DFT results

When PaRu2Os2B4 (space group P42) is calculated with r2SCAN meta-GGA, the volume of the unit cell (18 atoms) is 223.2 Å³ and the volume per atom is 12.40 Å³. We ran r²SCAN+rVV10 on Cs3RbPtTe (space group Pmc21) and found that its cell volume V (Z = 2) is 517.9 Å³ and its volume per atom is 43.16 Å³. We ran DFT (PBEsol) on Pt2Au3Ag2 (space group C2/m) and found that its volume of the conventional unit cell is 227.5 Å³ and its number of atoms in the cell is 14. When Nb3Au5 (space group P4/mmm) is calculated with r2SCAN meta-GGA, the unit cell volume (8 atoms) is 141.3 Å³. We ran r2SCAN meta-GGA on Hg2SeTe (space group R3m) and found that its volume of the conventional unit cell (hexagonal axes) is 392.0 Å³, its number of atoms in the cell is 12 and its volume per atom is 32.67 Å³. We ran r2SCAN meta-GGA on W3MoReC5 (space group Pm) and found that its unit-cell volume (10 atoms) is 102.9 Å³. When Co2VO4 (space group I41/amd) is calculated with r²SCAN+rVV10, the volume of the unit cell (28 atoms) is 282.0 Å³. We ran r2SCAN meta-GGA on MgRh2IrGaGe (space group Pnma) and found that its unit-cell volume (24 atoms) is 333.6 Å³ and its volume per atom is 13.90 Å³. We ran r²SCAN+rVV10 on Cs2RbSn2I7 (space group I4/mmm) and found that its conventional cell volume is 1168 Å³ and its number of atoms in the cell is 24. When Cs2KRbAu2P2 (space group Pm) is calculated with r2SCAN meta-GGA, the volume of the unit cell (8 atoms) is 260.8 Å³. We ran r²SCAN+U+rVV10 on CuFe(CO3)2 (space group P21/c) and found that its volume of the unit cell (Z = 2) is 188.8 Å³ and its volume per atom is 9.440 Å³. When MnPtGa (space group F-43m) is calculated with r2SCAN meta-GGA, the volume of the unit cell is 212.2 Å³ and the number of formula units Z is 4. When RbVTe3 (space group C2221) is calculated with TM, the volume of the conventional unit cell is 622.4 Å³ and the number of atoms in the cell is 20. We ran r2SCAN meta-GGA on W6CoPtNi4 (space group Amm2) and found that its cell volume V is 322.5 Å³ and its number of formula units Z is 2. When α-cobalt orthosilicate is calculated with r²SCAN+U, the conventional cell volume is 297.1 Å³ and the number of formula units Z is 4. We ran HSE06 hybrid DFT on Zr2InC (space group R3m) and found that its unit cell volume (hexagonal axes, 12 atoms) is 218.9 Å³ and its volume per atom is 18.24 Å³. When GeAsSe (space group Pnna) is calculated with PET-OMat-S+D3(BJ) (machine-learned potential), the unit cell volume (24 atoms) is 606.4 Å³. When In4P2BiSb (space group P3m1) is calculated with SOGGA, the unit cell volume is 241.1 Å³ and the number of atoms in the cell is 8. We ran r2SCAN meta-GGA on V7Ge (space group Pm-3) and found that its conventional cell volume is 106.5 Å³ and its number of atoms in the cell is 8. When TiNbGe (space group Pmmn) is calculated with r2SCAN meta-GGA, the unit cell volume is 101.9 Å³ and the number of formula units Z is 2. We ran PBE+U on Cd4Mn7CoO16 (space group P-4m2) and found that its cell volume (28 atoms) is 342.7 Å³ and its volume per atom is 12.24 Å³. We ran DFT (PBE) on Mg2PrNi9 (space group R-3m) and found that its unit-cell volume (hexagonal axes) is 489.6 Å³ and its number of formula units Z is 3. We ran optB88-vdW on NaZnGe (space group P4/nmm) and found that its unit-cell volume (Z = 2) is 120.8 Å³. When Mg4Al3GaAs4O4 (space group P1) is calculated with DFT (PBEsol), the conventional cell volume is 265.6 Å³ and the number of formula units Z is 1. We ran r2SCAN meta-GGA on Hg3Zn3SeS3Te2 (space group Cm) and found that its volume of the unit cell is 629.3 Å³ and its number of formula units Z is 2. We ran r2SCAN meta-GGA on SnGe (space group Pmna) and found that its unit cell volume is 229.6 Å³ and its number of formula units Z is 4. When Sc4Nb3Se (space group Cmmm) is calculated with HSE06 hybrid DFT, the cell volume V is 336.7 Å³ and the number of formula units Z is 2. We ran HSE06 hybrid DFT on WIr5Al4 (space group P4/mmm) and found that its unit-cell volume is 135.3 Å³ and its number of formula units Z is 1. When Ba2PtNiSb2 (space group P-6m2) is calculated with DFT (PBEsol), the volume of the unit cell (6 atoms) is 168.5 Å³. When Ti2PtPd (space group P4/mmm) is calculated with MACE-MPA-0 (machine-learned potential), the volume of the unit cell is 62.53 Å³, the number of atoms in the cell is 4 and the volume per atom is 15.63 Å³. When rutile WO2 (space group P42/mnm) is calculated with DFT (PBE), the unit cell volume (6 atoms) is 67.92 Å³. When SnPbGe2Se3S (space group Cm) is calculated with rVV10, the unit cell volume (32 atoms) is 846.6 Å³ and the volume per atom is 26.46 Å³.